Computed values

Task: estimate the HISS result for Cd2HgZnS4 (P3m1).
Answer: cell volume (8 atoms) 189.9 Å³ and volume per atom 23.73 Å³

Q: What does DFT (PBEsol) give for orthorhombic MgZnO$_2$ (#26)?
A: The cell volume is 94.84 Å³ and the number of atoms in the cell is 8.

Task: estimate the r2SCAN meta-GGA result for tetragonal CrMoO$_6$ (#127).
Answer: cell volume (16 atoms) 194.6 Å³ and volume per atom 12.16 Å³

Task: estimate the DFT (PBEsol) result for trigonal BaTlO$_6$I (#149).
Answer: cell volume 149.4 Å³ and number of atoms in the cell 9

Task: estimate the rMS-RPBEl result for tetragonal CaMgIn (#139).
Answer: cell volume (12 atoms) 351.7 Å³

Q: What does r2SCAN meta-GGA give for monoclinic Pd$_4$Cu$_5$ (#12)?
A: The cell volume (Z = 2) is 237.2 Å³.

Task: estimate the SevenNet-0 (machine-learned potential) result for Sr2BiTaO6 (P4/mmm).
Answer: cell volume 155.6 Å³ and number of atoms in the cell 10

Q: What does r2SCAN+D3(BJ) give for SrMgGe (Pnma)?
A: The cell volume is 302.6 Å³ and the number of atoms in the cell is 12.